Computed values

Task: estimate the r2SCAN result for Ag₃F₈ in P2₁/c, No. 14 (temperature: 300 K).
Answer: median phonon mean free path for heat conduction 5.9 nm, median vg (heat carriers) 1.6 km/s and κ-weighted median phonon relaxation time 3.6 ps

Task: estimate the r2SCAN result for ZnCr₅Se₈ in F4̄3m, No. 216 (temperature: 300 K).
Answer: median phonon mean free path for heat conduction 71 nm, median vg (heat carriers) 2.4 km/s and κ-weighted median phonon relaxation time 21 ps

Q: What does r2SCAN+rVV10 give for AlSiTe₃ in P3̄1m, No. 162 (temperature: 600 K)?
A: The median phonon mean free path for heat conduction is 26 nm, the median vg (heat carriers) is 2.1 km/s and the κ-weighted median phonon relaxation time is 8.8 ps.

Task: estimate the r2SCAN result for CaAl₂S₄ in Fddd, No. 70 (temperature: 600 K).
Answer: median phonon mean free path for heat conduction 10 nm, median vg (heat carriers) 3.2 km/s and κ-weighted median phonon relaxation time 2.9 ps

Q: What does r2SCAN give for CuSiAsS in R3m (at 600 K)?
A: The median phonon mean free path for heat conduction is 68 nm, the median vg (heat carriers) is 2.9 km/s and the κ-weighted median phonon relaxation time is 19 ps.

Task: estimate the r2SCAN result for CeCdAsO in P4/nmm, No. 129 (temperature: 300 K).
Answer: median phonon mean free path for heat conduction 16 nm, median vg (heat carriers) 2.0 km/s and κ-weighted median phonon relaxation time 7.8 ps

Task: estimate the r2SCAN result for AgGaSeS in I2₁2₁2₁, No. 24 (temperature: 300 K).
Answer: median phonon mean free path for heat conduction 3.2 nm, median vg (heat carriers) 1.4 km/s and κ-weighted median phonon relaxation time 2.0 ps

Q: What does r2SCAN give for Nd₂MoO₄(SeO₃)₂ in P1̄, No. 2 (temperature: 300 K)?
A: The median phonon mean free path for heat conduction is 28 nm, the median vg (heat carriers) is 2.4 km/s and the κ-weighted median phonon relaxation time is 11 ps.

Q: What does r2SCAN give for SrAl₂SiO₃N₂ in P2₁2₁2₁, No. 19 (temperature: 300 K)?
A: The median phonon mean free path for heat conduction is 7.0 nm, the median vg (heat carriers) is 2.7 km/s and the κ-weighted median phonon relaxation time is 3.4 ps.

Task: estimate the r2SCAN result for alpha-BaAlF₅ (temperature: 600 K).
Answer: median phonon mean free path for heat conduction 4.7 nm, median vg (heat carriers) 2.2 km/s and κ-weighted median phonon relaxation time 1.9 ps

Q: What does r2SCAN+U give for CoRh2O4 in Fd-3m (at 300 K)?
A: The median phonon mean free path for heat conduction is 200 nm, the median vg (heat carriers) is 3.2 km/s and the κ-weighted median phonon relaxation time is 47 ps.

Task: estimate the r2SCAN result for IrSiTe in P21/c (at 600 K).
Answer: median phonon mean free path for heat conduction 76 nm, median vg (heat carriers) 2.6 km/s and κ-weighted median phonon relaxation time 28 ps